DFT results

Formula, Symmetry, Theory, Result
ScPtSi, #62, r²SCAN, ΔE_hull 0.0 meV per atom; E_coh 6.06 eV/atom; DOS(E_F) 0.37 per eV per atom; band value of the electronic specific heat coefficient 2.58 mJ/(mol K²); volumetric mass density 8.96 g/cm³; formation energy E_f calculated with spin–orbit coupling (SOC) -1.268 eV/atom
Nd₂Ni₁₂P₇, #174, r²SCAN, ΔE_hull 24 meV per atom; DOS(E_F) 0.45 per eV per atom; band value of the electronic specific heat coefficient 22.1 mJ/(mol K²); volumetric mass density 7.61 g/cm³
LiMn₃S₆, #12, r²SCAN, ΔE_hull 16 meV per atom; E_coh 3.82 eV/atom; DOS(E_F) 0.04 per eV per atom; band value of the electronic specific heat coefficient 0.9 mJ/(mol K²); volumetric mass density 3.21 g/cm³
La₅Ru₃Zn₂, #199, r²SCAN, ΔE_hull 0.0 meV per atom; E_coh 4.54 eV/atom; DOS(E_F) 0.45 per eV per atom; band value of the electronic specific heat coefficient 10.5 mJ/(mol K²); volumetric mass density 7.83 g/cm³
MgRuCuSn, #216, r²SCAN, ΔE_hull 122 meV per atom; E_coh 3.84 eV/atom; DOS(E_F) 0.47 per eV per atom; band value of the electronic specific heat coefficient 4.40 mJ/(mol K²); volumetric mass density 8.19 g/cm³; formation energy E_f calculated with spin–orbit coupling (SOC) -0.044 eV/atom
MoPd₆Pt₂, #12, r²SCAN, ΔE_hull 0.0 meV per atom; E_coh 4.76 eV/atom; DOS(E_F) 0.77 per eV per atom; band value of the electronic specific heat coefficient 16.38 mJ/(mol K²); volumetric mass density 13.88 g/cm³; formation energy E_f calculated with spin–orbit coupling (SOC) -0.138 eV/atom
La₂AgZn₄Al₃, #115, r²SCAN, ΔE_hull 39 meV per atom; E_coh 3.16 eV/atom; DOS(E_F) 0.39 per eV per atom; band value of the electronic specific heat coefficient 9.2 mJ/(mol K²); volumetric mass density 5.98 g/cm³
Ca₂Ag₃GaSn₄, #115, r²SCAN, ΔE_hull 48 meV per atom; E_coh 3.17 eV/atom; DOS(E_F) 0.22 per eV per atom; band value of the electronic specific heat coefficient 5.3 mJ/(mol K²); volumetric mass density 6.50 g/cm³; formation energy E_f calculated with spin–orbit coupling (SOC) -0.302 eV/atom
BiCu₃Mn₄O₁₂, #204, r2SCAN+U, ΔE_hull 23 meV per atom; DOS(E_F) 0.16 per eV per atom; band value of the electronic specific heat coefficient 7.8 mJ/(mol K²); volumetric mass density 6.93 g/cm³; formation energy E_f calculated with spin–orbit coupling (SOC) -1.480 eV/atom
Ti11PdP8, Pbam, r²SCAN, ΔE_hull 7 meV per atom; E_coh 5.37 eV/atom; DOS(E_F) 0.56 per eV per atom; band value of the electronic specific heat coefficient 26.6 mJ/(mol K²); volumetric mass density 4.86 g/cm³
ZrIrP, #62, r²SCAN, ΔE_hull 0.0 meV per atom; E_coh 6.66 eV/atom; DOS(E_F) 0.13 per eV per atom; band value of the electronic specific heat coefficient 0.93 mJ/(mol K²); volumetric mass density 11.32 g/cm³; formation energy E_f calculated with spin–orbit coupling (SOC) -1.246 eV/atom
Pt₂Ag₄Au₃, #2, r²SCAN, ΔE_hull 34 meV per atom; E_coh 3.72 eV/atom; DOS(E_F) 0.30 per eV per atom; band value of the electronic specific heat coefficient 6.39 mJ/(mol K²); volumetric mass density 15.52 g/cm³; formation energy E_f calculated with spin–orbit coupling (SOC) -0.032 eV/atom